Computed values

Formula & Symmetry & Functional & Result \\
\hline
orthorhombic Ti₄FeN₂ & Cmcm, orthorhombic & DFT (r2SCAN) & unit cell volume (28 atoms) 326.8 Å³; volume per atom 11.67 Å³ \\
hexagonal LiAgSe & P6₃/mmc, hexagonal & DFT (r2SCAN) & volume of the conventional unit cell 116.0 Å³; number of formula units Z 2 \\
triclinic Gd₃TiO₆ & P1, triclinic & r²SCAN+U & conventional cell volume 404.1 Å³; number of formula units Z 3 \\
trigonal Y₄ZrGe₃ & P3̄1m, trigonal & DFT (PBE) & conventional cell volume 384.3 Å³; number of atoms in the cell 16 \\
stannite CuZn₂GaS₄ & - & AM05 & volume of the conventional unit cell 302.1 Å³; number of atoms in the cell 16; volume per atom 18.88 Å³ \\
monoclinic Ni₈Ir₂Ge & C2/m, monoclinic & DFT (r2SCAN) & volume of the unit cell 252.3 Å³; number of formula units Z 2 \\
rhombohedral Li₂EuBe₂Ge₂ & R3̄m, rhombohedral & r²SCAN+rVV10 & unit cell volume (hexagonal axes) 356.2 Å³; number of atoms in the cell 21 \\
orthorhombic ZrSi₂CGe₂ & Imm2, orthorhombic & DFT (PBEsol) & conventional cell volume (12 atoms) 221.4 Å³ \\
K3CePa3Se8 & R-3m & r²SCAN+rVV10 & unit cell volume (hexagonal axes, Z = 3) 1415 Å³ \\
HgPbTe2 & P-4m2 & DFT (r2SCAN) & volume of the unit cell (4 atoms) 166.3 Å³; volume per atom 41.58 Å³ \\
cubic HfTiW₄ & F4̄3m, cubic & DFT (r2SCAN) & unit cell volume 424.6 Å³; number of formula units Z 4 \\
rhombohedral CsPtGa₂ & R3̄m, rhombohedral & DFT (r2SCAN) & unit cell volume (hexagonal axes, 12 atoms) 331.8 Å³ \\
triclinic C₂H₇N₃O₂ & P1̄, triclinic & rVV10 & unit cell volume (28 atoms) 218.0 Å³ \\
orthorhombic AlSn₃Sb₃ & Pnma, orthorhombic & r²SCAN+rVV10 & conventional cell volume (Z = 4) 798.0 Å³ \\
NbTe3 & Cmcm & optB86b-vdW & cell volume V (Z = 4) 421.9 Å³; volume per atom 26.37 Å³ \\
tetragonal ScZr₃Ge₂ & P4̄m2, tetragonal & MACE-MPA-0 (machine-learned potential) & conventional cell volume (Z = 1) 119.7 Å³ \\